First-principles data

Formula & Symmetry & System & Functional & Result \\
\hline
monoclinic ordered SnTe$_{0.5}$Se$_{1.5}$ & Pm, No. 6 & (20$\bar{1}$) surface, Se-terminated, with Sn and Te beneath, from the bulk band edges & r²SCAN+rVV10 & surface electron affinity 5.27 eV \\
trigonal Sn$_{2}$GeI$_{6}$ & P$\bar{3}$1m, No. 162 & - & r²SCAN+rVV10 & energy above hull 5 meV/atom; cohesive energy 2.64 eV/atom; density 5.06 g/cm³; formation energy with spin-orbit coupling -0.429 eV/atom \\